Calculated properties

MACE-MPA-0 (machine-learned potential) predicts that LaY3AgAu (I4/mmm) has a unit cell volume of 660.5 Å³ and a number of formula units Z of 4.